Calculated properties

Br2GeSr3 (space group Immm, orthorhombic) by AMSET without the carriers' screening of phonons (r2SCAN's bands fitted to HSE06's, with spin-orbit coupling) -> ratio of POP to total scattering rate for holes in the pristine crystal at T = 600 K 93 %, AMSET p-type PF_best/PF_worst at 600 K and the optimal doping for the best axis 156.4, p-type PF_max (AMSET, best axis, 600 K) 14.1 μW/(cm K²), p-type conductivity at p = 10¹⁹ cm⁻³ and 600 K (AMSET) 14 S/cm, hole mobility at p = 10¹⁹ cm⁻³ and 600 K (AMSET) 8 cm2/V·s
aluminum monosulfide (space group P63/mmc, hexagonal) by AMSET without the carriers' screening of phonons (r2SCAN's bands fitted to HSE06's, with spin-orbit coupling) -> ratio of POP to total scattering rate for holes in the pristine crystal at T = 600 K 67 %, AMSET p-type PF_best/PF_worst at 600 K and the optimal doping for the best axis 5.0, p-type PF_max (AMSET, best axis, 600 K) 16.3 μW/(cm K²), p-type conductivity at p = 10¹⁹ cm⁻³ and 600 K (AMSET) 15 S/cm, hole mobility at p = 10¹⁹ cm⁻³ and 600 K (AMSET) 9 cm2/V·s